{"formula": "HfZrVTeSe5", "sg": "P1", "xc": "r²SCAN+D3(BJ)", "cell volume [Å³]": 222.7, "number of formula units Z": 1, "volume per atom [Å³]": 24.74}
{"formula": "bcc Ag", "xc": "DFT-PBE", "cell volume (2 atoms) [Å³]": 35.84}
{"formula": "Na3LuI6", "sg": "R3", "xc": "hybrid DFT (HSE06)", "cell volume (hexagonal axes, Z = 3) [Å³]": 1174}
{"formula": "TiRh4Cd2Al", "sg": "P4/mmm", "xc": "PET-MAD-S 1.6 (machine-learned potential)", "cell volume (8 atoms) [Å³]": 120.9, "volume per atom [Å³]": 15.11}
{"formula": "CsPb2Cl5", "sg": "Immm", "xc": "PET-OMAD-S+D3(BJ) (machine-learned potential)", "cell volume (Z = 2) [Å³]": 461.1}
{"formula": "SbCl3F6", "sg": "P-1", "xc": "r²SCAN+D4", "cell volume [Å³]": 361.4, "number of formula units Z": 2}
{"formula": "Ba3ZrO5", "sg": "P-4n2", "xc": "DFT (r2SCAN)", "cell volume (Z = 4) [Å³]": 652.0}
{"formula": "Ta2CrRu", "sg": "P4/mmm", "xc": "DFT (r2SCAN)", "cell volume [Å³]": 60.68, "number of formula units Z": 1, "volume per atom [Å³]": 15.17}
{"formula": "Heusler VFe2Al", "xc": "DFT-PBEsol", "cell volume (16 atoms) [Å³]": 179.2, "volume per atom [Å³]": 11.20}
{"formula": "Ru2C", "sg": "Pnnm", "xc": "hybrid DFT (HSE06)", "cell volume [Å³]": 66.37, "number of formula units Z": 2, "volume per atom [Å³]": 11.06}
{"formula": "RbTlIn2I4", "sg": "P2/m", "xc": "PBEsol0+SOC", "cell volume (8 atoms) [Å³]": 341.3}
{"formula": "CuAlS2", "sg": "R-3m", "xc": "DFT-PBEsol", "cell volume (hexagonal axes, 12 atoms) [Å³]": 218.9}